Simulation summary

Task: estimate the r²SCAN result for antifluorite magnesium germanide (Fm$\bar{3}$m, cubic) (ε$_{biax}$ = -1% in the (111) plane).
Answer: strain energy 2.006 meV per atom and average in-plane stress (tensile positive) -1.438 GPa

Q: What does r2SCAN + spin-orbit coupling give for conduction electrons in KC$_{6}$O$_{3}$NH$_{2}$Cl$_{2}$ (P$\bar{1}$, triclinic) (remark: The undoped crystal's own electrons and holes change the coefficient by 10 μV/K or more up to 10¹⁸ per cm³ at 900 K, and the second set's often at heavier doping and lower temperature too. Those values hang on the gap, and on giving electrons and holes the same relaxation time. r2SCAN usually makes a gap too narrow. HSE06 gives these bands a gap of 2.19 eV; The electrons are so heavy that they may hop rather than move in bands, which the calculation assumes)?
A: The thermoelectric power (TEP) at 300 K with doping of 1e+18 per cubic centimetre is -692 uV/K, the thermoelectric power (TEP) at 300 K with doping of 1e+19 per cubic centimetre is -494 uV/K, the thermoelectric power (TEP) at 300 K with doping of 1e+20 per cubic centimetre is -297 uV/K and the thermoelectric power (TEP) at 300 K with doping of 1e+21 per cubic centimetre is -111 uV/K.

Task: estimate the HSE06 result for La$_{2}$CrVS$_{6}$ (P2$_{1}$/c, monoclinic).
Answer: calculated minimum vertical gap between the valence and conduction bands 1.77 eV

Task: estimate the r²SCAN result for Sr$_{3}$Ga$_{2}$HfO$_{8}$ (P$\bar{3}$m1, trigonal).
Answer: linear pressure coefficient of E$_{g}$ 51.3 meV/GPa, calculated V(dE_g/dV) -5.70 eV, calculated dE_g^dir/d ln V -5.15 eV and bulk modulus B 111 GPa

Q: What does r2SCAN with HSE06 band edges give for interstitial In in cubic ZnIn2S4 (Fd-3m) (remark: further charges may be stable)?
A: The zero-phonon line (ZPL) for hole capture at q = +2 is 1.40 eV, the Franck–Condon shift for hole capture at charge +2 is 0.31 eV, the mean energy of the phonons coupled to hole capture by a centre of charge +2 is 35 meV, the HR factor S, lower limit (h⁺ capture, charge state +2) is 8.9, the classical barrier for nonradiative hole capture in charge state +2 is 0.94 eV and the emission peak energy for radiative hole capture in charge state +2 is 1.08 eV.

Task: estimate the r2SCANh result for ordered CdTe$_{0.75}$Se$_{0.25}$ (Pmm2, orthorhombic).
Answer: atomic volume 33 A^3/atom

Q: What does r2SCAN+rVV10 with HSE06 band edges give for a tellurium-on-selenium antisite defect in W$_{3}$Te$_{2}$Se$_{4}$ (P$\bar{6}$m2, hexagonal) (2g site at (0, 0, 0.41), under growth conditions most favorable to the defect)?
A: The E$_{f}$(q = 0, E$_{F}$ = E$_{VBM}$) is 0.02 eV and the E$_{f}$(q = -1, E$_{F}$ = E$_{VBM}$) is 1.38 eV.

Task: estimate the r²SCAN result for BSb (P42/mnm) (remark: doubtful).
Answer: static dielectric constant κ 11

Task: estimate the PET-OMat-S (machine-learned potential) result for TiV$_{6}$Mn$_{2}$ (C2/m, monoclinic).
Answer: bulk modulus B 188 GPa

Q: What does HSE06 give for cubic Ba2BiTaO6 (Fm-3m)?
A: The atomic volume is 16 A^3/atom.

Task: estimate the r²SCAN result for La$_{4}$TiSn$_{8}$ (Pmm2, orthorhombic).
Answer: occupation n_5d per La atom 2.2, centroid of the occupied La 5d PDOS (E$_{F}$ = 0) -1.98 eV, occupation n_4f per La atom 0.1, centroid of the occupied La 4f PDOS (E$_{F}$ = 0) -1.26 eV, occupation n_3d per Ti atom 2.9 and centroid of the occupied Ti 3d PDOS (E$_{F}$ = 0) -1.44 eV

Task: estimate the r²SCAN result for a ScHf$_{5}$N$_{4}$(401) slab (C2/m, monoclinic).
Answer: surface energy σ 2.1 J/m²